[r2SCAN+rVV10] amorphous Si0.61Y0.39OxNy (N/(N+O) = 0.57) (remark: a learned potential made the glass): harmonic phonon specific heat at 100 K = 0.189 J/g·K, harmonic phonon specific heat at 150 K = 0.301 J/g·K, harmonic phonon specific heat at 200 K = 0.394 J/g·K, harmonic phonon specific heat at 250 K = 0.471 J/g·K, harmonic phonon specific heat at 300 K = 0.533 J/g·K, harmonic phonon specific heat at 400 K = 0.622 J/g·K
[r2SCAN+SOC] Zr2TiNi2Pd2As4 [Pm] (remark: The undoped crystal's own electrons and holes change the coefficient by 10 μV/K or more up to 10²⁰ per cm³ at 300 K, up to 10²¹ at 600 K and up to 10²¹ at 900 K, and the second set's often at heavier doping and lower temperature too. Those values, of which some even have their sign reversed, hang on the overlap, and on giving electrons and holes the same relaxation time. r2SCAN can close a real gap. HSE06 gives these bands no gap): undoped Seebeck coefficient at 300 K in the density-of-states scattering model = 3 μV/K, undoped Seebeck coefficient at 600 K in the density-of-states scattering model = 20 μV/K, undoped Seebeck coefficient at 900 K in the density-of-states scattering model = 28 μV/K
[r2SCAN] Y8Ag2In [C2/m]: plasma frequency = 1.41 eV, Fermi velocity vF (rms) = 1.99 ×10⁵ m/s, ρ0 × λ = 53.6 ×10⁻¹⁶ Ω m², smallest intraband plasma frequency = 1.28 eV, max. plasma freq. = 1.58 eV, ρλ product along the best axis = 45.3 ×10⁻¹⁶ Ω m²
[r2SCAN+rVV10] NaAg2SnF8 [P2/m]: F 2p electron count per atom (filled states) = 5.6, VBM-referenced center of mass of the occupied F 2p partial DOS = -4.07 eV
[r2SCAN] BaMg2Zn2Sn2 [R-3m]: ε1 at 633 nm = 9.1, ε″(633 nm) = 27
[vdW-DF2] AuH4WNS4 [I-4] (remark: doubtful): hole eff. mass (directional harmonic avg.) = 3.046 mₑ
[r2SCAN] NaAuBaTe2 [P2/c] (remark: doubtful): electron band mass = 0.40 mₑ
[r2SCAN+rVV10] Ca2InBi2 [P63/mmc]: reflectance dip wavelength = 450 nm, reflectance R(λ_dip) = 42 %
[r2SCAN+U] Zn2Co3O8 [P-1]: average self-force constant of Zn = 141 N/m, average self-force constant of Co = 545 N/m, average self-force constant of O = 251 N/m
[r2SCAN] NiAs-type RhBi: DOS(EF) = 0.59 per eV per atom
[r2SCAN] ScFeC2 [P4/nmm]: N_3d(EF) of Sc in states/(eV·Sc atom) = 0.22, N_3d(EF) of Fe in states/(eV·Fe atom) = 0.51, N_2p(EF) of C in states/(eV·C atom) = 0.15
[r2SCAN] K9Eu3Si12O32F2 [P-1]: me* (DOS) = 16 mₑ, effective density of states at the conduction band edge at 300 K = 1.6e+21 cm⁻³, separation between the lowest conduction band and the next one of the same spin = 0.05 eV, ΔE from CBM to opposite-spin CBM = 0.00 eV, valence-band density-of-states effective mass = 14 mₑ, effective valence band density of states (300 K) = 1.4e+21 cm⁻³
[derived from displacements and Berry phases for the dielectric response (r2SCAN+U)] γ-CuMoO4 [P-1]: lowest polar transverse optical phonon frequency ωTO = 93 cm^-1
[r2SCAN+U+rVV10] NiTa2F12 [P-1]: net spin moment = 0.13 Bohr magnetons per atom
[r2SCAN] Ti11Fe4Zn9 [Cmmm]: magnetic polarization J = 0.15 T, P(EF) = -11 %
[r2SCAN] SrPd6Cu6 [Immm]: N_4d(EF) of Sr in states/(eV·Sr atom) = 0.26, N_4d(EF) of Pd in states/(eV·Pd atom) = 0.25, N_3d(EF) of Cu in states/(eV·Cu atom) = 0.089
[r2SCAN+SOC] Zr6BiSb [Pm-3]: DOS within ~0.4 eV of EF = 1.243 states/eV per atom
[PBEsol] Sc2Mn3Fe [P63/mmc]: density ρ = 6.48 g cm⁻³, energy relative to competing phases = -10 meV/atom, N(EF) = 0.84 per eV per atom
[HSE06] MgAu2F12 [P-4m2]: calculated band gap Eg = 3.53 eV
[r2SCAN shifted to the HSE06 gap+SOC] Ba5Bi3F [I4/mcm]: ordinary index no at 589 nm (E ⊥ c) = 3.32, refractive index n in the crystallographic c direction at λ = 589 nm = 3.48
[r2SCAN] La2Ir3CuSn4 [P-4m2], 119Sn Mössbauer spectrum: mean IS (vs. CaSnO3 or SnO2) = 1.57 mm/s
[r2SCAN] Li2EuHfF8 [I-4]: magnitude of the Eu spin magnetic moment with spin-orbit coupling = 6.72 Bohr magnetons, total spin mag. moment incl. SO coupling = 6.98 μB per formula unit
[r2SCAN] Ca2AlSi2 [Immm]: DOS(EF) = 0.36 per eV per atom
[r2SCAN] CaAlF6 [Fm-3m]: net spin moment = 0.12 Bohr magnetons per atom